Calculated properties

Calculations on tetragonal Br₅Cs₃Eu₂I₂ [#139] with r2SCAN+rVV10 yield an energy above the convex hull of 30 meV atom⁻¹, an energy of cohesion of 3.55 eV atom⁻¹, a mass density of 4.31 g/cm³ and a formation energy per atom including spin-orbit coupling of -2.089 eV atom⁻¹. With r2SCAN meta-GGA, we obtain for orthorhombic Al₁₀CaIr₂ [#63] an E_form of -0.6 eV atom⁻¹. Calculations on hexagonal ordered GaTe₀.₅Se₀.₅ [#186] with HSE06+D3 yield a lowest optical phonon frequency at Γ (imaginary shown as negative) of 15.32 1/cm. With r2SCAN meta-GGA, we obtain for rhombohedral Cu₄Ge₂Mg [#166] a main component Vzz of the EFG tensor at Mg of -0.45 ×10²¹ V/m², an EFG asymmetry parameter η at the Mg site of 0.00, an absolute value of eQV_zz/h at the magnesium nucleus of 2.15 MHz, a position of the highest-frequency peak in the magnesium NQR spectrum of 0.646 MHz, a main component Vzz of the EFG tensor at Ge of -1.53 ×10²¹ V/m² and an EFG asymmetry parameter η at the Ge site of 0.00. Calculations on tetragonal Pd₃PtS₄ [#84] with HSE06 + spin-orbit coupling yield a 600 K thermoelectric power (TEP) without doping of -140 μV K⁻¹ and a 900 K thermoelectric power (TEP) without doping of -120 μV K⁻¹. Calculations on Ba3Mg2Cu2Bi4 [P-3m1] (+2% biaxial strain in the (0001) plane, other dimensions held) with r2SCAN meta-GGA yield a mean distance to the closest neighbouring atom of 3.094 Å, a shortest Ba–neighbor distance in the first coordination shell of 3.598 Å and a longest Ba–X distance (X = first-shell neighbor) of 3.694 Å. Calculations on monoclinic La₃SnZn [#12] with r2SCAN meta-GGA yield an imaginary part of the dielectric constant due to interband transitions at 3 eV of 10 and an imaginary part of the dielectric constant due to interband transitions at 5 eV of 5.5. With r2SCAN meta-GGA, we obtain for D024 HfPt₃ [#194] an elastic shear modulus of 114 GPa, an elastic modulus of 296 GPa, a negative ratio of transverse to axial strain of 0.30, a mass density of 19.7 g/cm³, a bulk modulus of 251 GPa and a universal elastic anisotropy index of 0.08. Calculations on triclinic C₉H₉ClN₂O₂ [#2] with r2SCAN+rVV10 yield a C24 of 3.1 GPa, a C25 of 0.0 GPa, a C26 of -3.2 GPa, a C34 of -4.4 GPa, a C35 of -7.3 GPa and a C36 of 2.2 GPa. Calculations on a Hg-on-S antisite (Hg_S) in trigonal ordered Mg₀.₅Hg₀.₅S [#156] (Wyckoff site 1a, x = 0, y = 0, z = 0.63) with HSE06 hybrid DFT yield a (2+/0) level relative to the valence band maximum of 1.51 eV and a (2+/0) level's depth below the conduction band minimum of 0.22 eV. With DFT (PBEsol), we obtain for brownmillerite In₂O₅Sr₂ (+1% [001] uniaxial strain) (remark: doubtful) an average high-frequency dielectric constant of 4.325 and a directionally averaged long-wavelength refractive index of 2.080. Calculations on Sr2Ga2O5 [Pbca] with r2SCAN meta-GGA yield a bulk modulus B of 80 GPa. Calculations on conduction-band electrons in trigonal Al₂H₂Sr [#164] with HSE06 + spin-orbit coupling yield a peak relaxation-time-normalized power factor at 300 K of 5.6 ×10¹⁰ W/(m K² s), a peak relaxation-time-normalized power factor at 600 K of 20 ×10¹⁰ W/(m K² s) and a peak relaxation-time-normalized power factor at 900 K of 39 ×10¹⁰ W/(m K² s). Calculations on a (11-1) slab of monoclinic BiLuO₃ [#15] (terminated by O over BiO₂, from the bulk band edges) with HSE06 hybrid DFT yield a surface ionization energy of 7.2 eV. With HSE06 hybrid DFT, we obtain for a random alloy of GaTe0.364Se0.636 [P63/mmc] a calculated energy gap including spin-orbit interaction of 1.51 eV, a calculated Eg^dir of 1.64 eV and a calculated band-gap bowing of 0.07 eV. Calculations on orthorhombic AlRuTh [#62] with r2SCAN meta-GGA yield an unscreened intraband plasma energy of 3.48 eV, a smallest principal Drude plasma energy ħω_p of 2.07 eV, a position of the lowest plasmon resonance of 15.31 eV, a solar absorptance of an opaque sample of 40 %, a light transmittance τv of a 10 nm layer of 18 % and a spectral width of the hyperbolic regime of 0.00 eV.